At the r²SCAN+rVV10 level, CsCuPS3 [P21/c] shows a unit-cell volume of 1202 Å³ and a number of formula units Z of 8. At the PET-OMAD-S (machine-learned potential) level, Ag2HfWO6 [R-3] shows a unit cell volume (hexagonal axes, 30 atoms) of 361.2 Å³. According to MACE-MPA-0 (machine-learned potential), B-Nb2O5 [C2/c] has a unit cell volume (Z = 4) of 359.7 Å³. At the MACE-MPA-0 (machine-learned potential) level, Mo2CoNiSi8 [P2/m] shows a unit cell volume of 169.5 Å³, a number of atoms in the cell of 12 and a volume per atom of 14.12 Å³. According to r2SCAN, HfZrCuSi4 [Cmcm] has a unit-cell volume of 440.7 Å³ and a number of atoms in the cell of 28. At the r2SCAN level, CsCl-type RhIn shows a unit cell volume (Z = 1) of 33.13 Å³ and a volume per atom of 16.57 Å³. At the rVV10 level, SrCuZnGa2 [I-4m2] shows a unit cell volume of 204.9 Å³, a number of atoms in the cell of 10 and a volume per atom of 20.49 Å³. According to r²SCAN+rVV10, VSn4S4Se6 [P3m1] has a unit cell volume (15 atoms) of 359.9 Å³. At the PET-OMATPES (a learned potential that was trained on r²SCAN), at its own relaxed structure and not DFT's level, Fe2(SeO3)3 [P63/m] shows a unit cell volume (28 atoms) of 395.1 Å³. According to PET-OMat-S (machine-learned potential), ZrRuSiN [R3m] (remark: doubtful: it relaxed to a cell whose proportions differ from the given one's by over 8%) has a unit cell volume (hexagonal axes, Z = 3) of 177.4 Å³ and a volume per atom of 14.78 Å³. At the r2SCAN level, Ru3Pt [Pm-3m] shows a cell volume V of 55.64 Å³ and a number of formula units Z of 1. According to optPBE-vdW, CsVBr6 [F-43m] has a unit cell volume (32 atoms) of 1187 Å³. At the PET-OMAD-S (machine-learned potential) level, Na2InBiI6 [R3] shows a cell volume V (hexagonal axes) of 1216 Å³ and a number of formula units Z of 3. According to r²SCAN+rVV10, RbCuSe4 [P212121] has a conventional cell volume (24 atoms) of 636.2 Å³. At the PET-MAD-S 1.6 (machine-learned potential) level, Mg2CdZnO4 [Pm] shows a unit cell volume of 102.6 Å³, a number of formula units Z of 1 and a volume per atom of 12.83 Å³. At the PBEsol level, Ba3O2Te [I4/mmm] shows a cell volume V (Z = 2) of 365.2 Å³ and a volume per atom of 30.43 Å³. According to PET-MAD-S 1.6 (machine-learned potential), MgTiZn [P4/nmm] has a unit cell volume (6 atoms) of 106.0 Å³ and a volume per atom of 17.67 Å³. According to vdW-DF3-opt1, MgZrIrAl [F-43m] has a cell volume of 262.7 Å³ and a number of formula units Z of 4. At the BLYP level, Si7C3 [R3m] shows a volume of the unit cell (hexagonal axes, 30 atoms) of 443.0 Å³ and a volume per atom of 14.77 Å³. According to PET-OMat-S+D3(BJ) (machine-learned potential), KBiS2 [P-3m1] has a unit cell volume of 107.6 Å³, a number of formula units Z of 1 and a volume per atom of 26.91 Å³. According to PW91, vacancy-ordered double perovskite Cs2HfI6 has a volume of the unit cell of 1661 Å³, a number of formula units Z of 4 and a volume per atom of 46.13 Å³. According to PBEsol, Mg2RhSb3O10(OH)2 [P-1] has a volume of the conventional unit cell of 476.8 Å³, a number of formula units Z of 2 and a volume per atom of 11.92 Å³. At the PBEsol level, C15 ZrZn2 [Fd-3m] shows a unit-cell volume of 386.7 Å³ and a number of formula units Z of 8. At the r²SCAN+rVV10 level, PbTi2O6 [C2/m] shows a unit cell volume of 215.1 Å³ and a number of formula units Z of 2.